Formula & Symmetry & Case & Functional & Result \\
\hline
BaLa$_{4}$FeCu$_{4}$O$_{13}$ & P4/m & neutral antisite Cu on the La sublattice, 46-atom supercell & DFT-PBEsol & electronic density of states near the Fermi level (within about 0.4 eV) 0.304 states/eV per atom; DOS spin polarization near E$_{F}$ -18.62 %; maximum atom-resolved spin moment 2.724 μ_B \\
ZrRhPdNi & Pmmm & Fe incorporated on the Rh sublattice, 1/8 substitution & DFT-PBEsol & electronic density of states near the Fermi level (within about 0.4 eV) 0.743 states/eV per atom; DOS spin polarization near E$_{F}$ -19.48 %; maximum atom-resolved spin moment 2.533 μ_B \\
Gd$_{2}$Ir$_{3}$Ga & R$\bar{3}$m & - & DFT-HSE06 & electronic density of states near the Fermi level (within about 0.4 eV) 0.411 states/eV per atom; DOS spin polarization near E$_{F}$ 7.57 %; maximum atom-resolved spin moment 7.118 μ_B \\
Ge$_{3}$Si$_{6}$C$_{5}$ & R3m & 3 GPa & rev-vdW-DF2 & electronic density of states near the Fermi level (within about 0.4 eV) 0.258 states/eV per atom \\
Sc6SnGeS4 & C2/m & +1% uniaxial strain along [010] & DFT-PBEsol & electronic density of states near the Fermi level (within about 0.4 eV) 0.563 states/eV per atom; energy relative to the unstrained structure 0.287 meV per atom; tension-positive uniaxial stress 0.686 GPa \\
Zr$_{2}$Fe$_{2}$Al & C2/m & - & DFT-r2SCAN & electronic density of states near the Fermi level (within about 0.4 eV) 0.745 states/eV per atom \\
HfTa$_{5}$W$_{6}$ & C2/m & neutral W monovacancy (14-fold site), 24-atom supercell & mBEEF & electronic density of states near the Fermi level (within about 0.4 eV) 0.951 states/eV per atom \\
FeRh$_{2}$S$_{4}$ & I4$_{1}$/amd & - & BLYP & electronic density of states near the Fermi level (within about 0.4 eV) 0.624 states/eV per atom \\
BaMg$_{6}$Ag$_{2}$ & P4/mmm & In incorporated on the Mg sublattice (site 2 of 3), 2.08% In doping & vdW-DF-cx & electronic density of states near the Fermi level (within about 0.4 eV) 0.498 states/eV per atom \\
HfZr4NbN6 & P3m1 & C substituting for N (site 5 of 6), 1 in 18 & r²SCAN+D3(BJ) & electronic density of states near the Fermi level (within about 0.4 eV) 0.313 states/eV per atom \\
Ba$_{3}$Sc$_{2}$HfO$_{9}$ & P$\bar{3}$m1 & under biaxial strain of +0.5% in the (0001) plane & DFT-r2SCAN & electronic density of states near the Fermi level (within about 0.4 eV) 0.801 states/eV per atom; energy relative to the unstrained structure 0.447 meV per atom; average in-plane stress (tensile positive) 1.194 GPa \\
RuRh$_{2}$In$_{3}$ & I4/mmm & - & DFT-PBEsol & electronic density of states near the Fermi level (within about 0.4 eV) 0.334 states/eV per atom \\